Calculations on tetragonal Hf2MoSi2 [P4/mbm] with r2SCAN, harmonic yield an ω_upper/ω_lower of the lowest phonon gap (r2SCAN, 1 if none) of 1.14, a zero-point energy (r2SCAN) of 43.3 meV per atom and a r2SCAN vibrational entropy at 298 K of 136.5 J/(mol K).
Calculations on tetragonal Pd2NiSn [P4/mmm] with PBEsol+DMFT yield an electronic heat capacity coefficient of 6.068 mJ/(mol K²).
With PBEsol+DMFT, we obtain for tetragonal CuNi5Zn2 [I4/mmm] an electronic heat capacity coefficient of 42.808 mJ/(mol K²).
With PBEsol+DMFT, we obtain for Mo2ZnO4 [Fd-3m] (-1.5% uniaxial strain along [110]) (remark: doubtful: the k-mesh, or the interpolation on it, may be too coarse) an electronic heat capacity coefficient of 6.622 mJ/(mol K²).
With PBEsol+DMFT, we obtain for α-Sr2CrO4 an electronic heat capacity coefficient of 45.605 mJ/(mol K²).
Calculations on Ba3Pt2In [P21/c] with r2SCAN meta-GGA yield an energy above the convex hull of 38 meV per atom, an E_coh of 4.06 eV per atom, a DOS at the Fermi level of 0.57 per eV per atom, a band value of the electronic specific heat coefficient of 7.98 mJ/(mol K²), a density of 7.32 g/cm^3 and a DFT+SOC formation energy of -0.716 eV per atom.
Calculations on orthorhombic Mo3NP [Cmcm] with PBEsol+DMFT yield an electronic heat capacity coefficient of 10.305 mJ/(mol K²).
Calculations on amorphous W77Si5N18 with r2SCAN meta-GGA (remark: a learned potential made the glass; some cells are partly ordered) yield a vibrational entropy at 300 K of 3.79 k_B per atom and a phonon zero-point energy of 40.4 meV per atom.
Calculations on monoclinic Mg2CoTa2O8 [C2/c] with r2SCAN+U yield a molar heat capacity at constant volume at 50 K of 30 J/(mol K), a molar heat capacity at constant volume at 100 K of 90 J/(mol K), a molar heat capacity at constant volume at 200 K of 187 J/(mol K), a molar heat capacity at constant volume at 298 K of 242 J/(mol K), a molar heat capacity at constant volume at 600 K of 298 J/(mol K) and a molar heat capacity at constant volume at 1000 K of 315 J/(mol K).
With r2SCAN meta-GGA, we obtain for Sb-alloyed Cu10Sn3 (Sb site fraction 2/6 on the Sn sublattice) a relative formation volume ΔVf/V_elements of -9.47 %, a formation energy (E_form) of 0.0422 eV/atom and an energy above the convex hull of competing phases of 0.058 eV/atom.
With r2SCAN+rVV10, we obtain for amorphous Ge7Te38S55 (remark: a learned potential made the glass) a vibrational entropy at 300 K of 4.73 k_B per atom and a phonon zero-point energy of 31.9 meV per atom.
Calculations on orthorhombic VSi2 [Cmcm] with PBEsol+DMFT yield an electronic heat capacity coefficient of 4.953 mJ/(mol K²). As measured, VSi2 (P6222) has a Sommerfeld coefficient of 6.06 mJ/(mol K²) (low-temperature specific heat).
Calculations on cubic Ba3SrAs3 [P2_13] with r2SCAN+rVV10 yield an energy above the convex hull of 56 meV per atom, an E_coh of 3.86 eV per atom, a DOS at the Fermi level of 1.09 per eV per atom, a band value of the electronic specific heat coefficient of 17.99 mJ/(mol K²) and a density of 5.12 g/cm^3.
Calculations on rhombohedral RhCuAl4 [R-3m] with PBEsol+DMFT yield an electronic heat capacity coefficient of 5.166 mJ/(mol K²).
With r2SCAN meta-GGA, we obtain for cubic NbCoSi [F-43m] a lowest zone-center optical phonon frequency (negative if imaginary) of 289.9 1/cm, an isotropically averaged linear thermal expansion coefficient (TEC) at 300 K of 5.762 ×10⁻⁶ K⁻¹, an average Grüneisen parameter at 300 K of 1.466, a Cp(300 K) of 65.28 J/(mol K) and a S at 298.15 K of 65.55 J/(mol K).
Calculations on monoclinic Rb2GeS3 [C2/m] with r2SCAN+rVV10 yield a vibrational entropy S_vib at T = 50 K of 43.2 J/(mol K), a vibrational entropy S_vib at T = 100 K of 99.6 J/(mol K), a vibrational entropy S_vib at T = 200 K of 178.8 J/(mol K), a vibrational entropy S_vib at T = 298 K of 232.8 J/(mol K), a vibrational entropy S_vib at T = 600 K of 333.0 J/(mol K) and a vibrational entropy S_vib at T = 1000 K of 408.6 J/(mol K).